Calculated properties

1. strontium pyrotantalate (Cmc2₁, #36), electrons as charge carriers: HSE06+SOC Seebeck coefficient (1e+18 cm⁻³ doping, 300 K) -503 μV K⁻¹, Seebeck coefficient (1e+19 cm⁻³ doping, 300 K) -307 μV K⁻¹, Seebeck coefficient (1e+20 cm⁻³ doping, 300 K) -131 μV K⁻¹, Seebeck coefficient (1e+21 cm⁻³ doping, 300 K) -34 μV K⁻¹
2. hafnium tungstate (P3̄m1, #164), ε_biax = +2% in the (0001) plane, all other strains zero: HSE06+BSE ground-state direct-exciton binding energy 1.421 eV, E_X (lowest bright state) 3.860 eV, refractive index at λ = 589 nm from the Bethe–Salpeter equation 2.011
3. SrAg₃Bi₂ intermetallic (C2/m, #12): r²SCAN+rVV10 average QTAIM atomic volume of Sr 20.3 Å3, average QTAIM atomic volume of Ag 21.8 Å3, average QTAIM atomic volume of Bi 32.6 Å3
4. lithium beryllium phosphide LiBeP (P4/nmm, #129), (101) slab, Li-terminated, with Be beneath, from the bulk band edges: HSE06 hybrid DFT CBM depth below vacuum 2.00 eV
5. Pt₂FeAl intermetallic (P4/mmm, #123): r2SCAN meta-GGA electronic density of states at the Fermi level N(E_F) 0.34 per eV per atom
6. CsBe₄(BO₃)₃ (Pnma, #62), at T = 300 K: r2SCAN meta-GGA frequency below which phonons contribute 50% of κ_L in 100 nm grains 168 cm^-1, frequency below which phonons contribute 90% of κ_L in 100 nm grains 476 cm^-1
7. In2GeS4 (Pnma), As on Ge's site: r²SCAN with HSE06 band edges charge-state transition level (+/0) referenced to the VBM 1.16 eV, donor ionization energy (+/0) 0.14 eV
8. praseodymium cobalt boride PrCo₂B₂ (I4/mmm, #139): r2SCAN meta-GGA G-modulus 95.9 GPa, Young's modulus E 237 GPa, ν 0.23, theoretical density 7.23 g/cm^3, B 145 GPa, universal anisotropy index A^U 0.38
9. IrO2 (P42/mnm): r2SCAN meta-GGA hyperbolic bandwidth 0.00 eV, chroma C* 15, L* 45, CIELAB a* 15, CIELAB b* -3, lowest principal plasma energy 3.18 eV
10. NbVFe₂ intermetallic (P4/mmm, #123): r2SCAN meta-GGA Nb magnetic moment -0.25 Bohr magnetons, V magnetic moment -1.33 Bohr magnetons, Fe magnetic moment 2.27 Bohr magnetons
11. FeAsS (P21/c): r2SCAN meta-GGA single-axis rms displacement u_rms (Fe, 0 K) 0.034 angstrom, single-axis rms displacement u_rms (As, 0 K) 0.035 angstrom, single-axis rms displacement u_rms (S, 0 K) 0.041 angstrom
12. ordered VRuSb₀.₅As₀.₅ (Pm, #6), 99Ru Mössbauer effect: r2SCAN meta-GGA site-averaged isomer shift δ_IS (rel. to Ru metal) -0.15 mm/s
13. vanadium ruthenium carbide V₂RuC (P6₃/mmc, #194): isotropic Eliashberg theory in r²SCAN r2SCAN-based critical temperature within the isotropic Migdal–Eliashberg formalism 5.4 K
14. zirconium nitride Zr₂N (P4₂/mnm, #136): r2SCAN meta-GGA reflectivity for light of wavelength 450 nm 41 %, reflectivity for light of wavelength 550 nm 43 %, reflectivity for light of wavelength 633 nm 44 %, reflectivity for light of wavelength 650 nm 45 %
15. ZrPdPt₂ intermetallic (P4/mmm, #123): r2SCAN meta-GGA CIELAB lightness L* 83, color coordinate a* 1, CIELAB yellow-blue coordinate b* -1, colour coordinate C* (CIELAB) 1
16. Mn₅Os₂Ga intermetallic (P4̄m2, #115): r2SCAN meta-GGA magnetization μ_0M (r2SCAN) 0.51 T, anisotropy field μ0H_A (self-consistent r2SCAN) 67.5 T, self-consistent r2SCAN energy-product limit 51 kJ/m³, self-consistent magnetic hardness factor κ at the r2SCAN level 8.16
17. La₂ZnAl₃ intermetallic (P6₃/mmc, #194): r2SCAN meta-GGA electronic density of states at the Fermi level N(E_F) 0.40 per eV per atom
18. Zr3Ta (Cmcm): r2SCAN meta-GGA real part of the dielectric function at 633 nm -3.7, absorptive part ε_2 of the complex permittivity for 633 nm light 18
19. AgZn₂ intermetallic (Cm, #8): r2SCAN meta-GGA reflectance dip wavelength 630 nm, reflectance at the dip 62 %
20. lanthanum chromium oxide La₂CrO₆ (C2/c, #15), (001) slab, LaO-terminated, with O beneath: r2SCAN meta-GGA surface formation energy 0.73 J/m²
21. lithium ruthenium fluoride LiRuF₅ (C2/c, #15): r2SCAN meta-GGA average QTAIM atomic volume of Li 3.2 Å3, average QTAIM atomic volume of Ru 10.7 Å3, average QTAIM atomic volume of F 15.1 Å3
22. magnesium scandium niobium oxide Mg₂ScNbO₆ (R3, #146), temperature: 300: Boltzmann equation in PET-MAD, on a structure that the potential relaxed and DFT didn't mean LTC at 300 K (phonon Boltzmann equation, machine-learned force field) 7.00 W/m-K, lattice thermal conductivity along the most conductive direction at 300 K from the Boltzmann transport equation with a machine-learned potential 7.16 W/m-K, MLIP-BTE phonon thermal conductivity at 300 K, minimised over all directions 6.68 W/m-K, average lattice thermal conductivity without isotope scattering at 300 K from the Boltzmann transport equation with a machine-learned interatomic potential 7.02 W/m-K, mode-averaged relative phonon linewidth ⟨Γ/ω⟩ (MLFF + BTE, 300 K) 2.10 %, ratio of coherences' conductivity κ_C to total lattice thermal conductivity at 300 K (Boltzmann equation, machine-learned force field) 7.00 %
23. Rb₂NbBr₂Cl₄ (I4/mmm, #139): r²SCAN+rVV10 Nb–Cl nearest-neighbor distance 2.41 angstrom, Nb–Br nearest-neighbor distance 2.60 angstrom, Rb–Br nearest-neighbor distance 3.55 angstrom
24. magnesium beryllium zinc sulfide MgBe₂Zn₂S₅ (R3m, #160), -1% (101̄0) biaxial strain: SevenNet-l3i5 (machine-learned potential) atomic volume 18.2 Å3/atom
25. boron sulfide (P2₁/c, #14): r²SCAN+rVV10 c_v at 298 K 0.736 J g⁻¹ K⁻¹
26. Ti₄Ge₂CN (P3̄m1, #164): r2SCAN meta-GGA (remark: metallic, and in good metals electrons carry most of the heat) K/μ 1.59, speed of longitudinal sound waves 7.46 km/s, transverse speed of sound 4.37 km/s, average acoustic velocity 4.84 km/s, Debye temp. 613 K, amorphous limit of the lattice thermal conductivity 1.6 W/m-K
27. iron tetrafluoride (Cmmm, #65), -0.75% [100] uniaxial strain: PBEsol+DMFT (remark: not the ground state) largest persistent d-electron local moment in the paramagnet 3.884 Bohr magnetons, largest instantaneous d-shell moment m_inst 3.979 Bohr magnetons
28. TaPtCuZn (F-43m): r2SCAN meta-GGA softest optical mode frequency at q = 0 (negative if unstable) 115.5 cm^-1
29. magnesium nickel rhodium boride MgNiRh₂B (P4/mmm, #123): r²SCAN+SOC Ni orbital magnetic moment (spin quantization axis along c) 0.037 Bohr magnetons
30. Ca2Pt3CuSb4 (P-4m2): r2SCAN meta-GGA average QTAIM atomic volume of Ca 15.0 Å3, average QTAIM atomic volume of Pt 26.8 Å3, average QTAIM atomic volume of Cu 16.1 Å3, average QTAIM atomic volume of Sb 24.4 Å3
31. ordered Mg₁.₅Cd₀.₅OS (C2, #5): DFT (PBEsol) θ_D from the mean sound velocity 344.6 K
32. AsSe (Pmma): r²SCAN+rVV10 bare plasma frequency ω_pl 3.91 eV, Fermi-surface rms average of v_F 12.9 ×10⁵ m/s, resistivity–mean free path product (ρλ) 45.2 ×10⁻¹⁶ Ω m², minimum unscreened plasma frequency 0.66 eV, maximum plasma frequency 6.70 eV, electrical resistivity times electron mean free path (ρ·λ) for transport along the best axis 15.6 ×10⁻¹⁶ Ω m²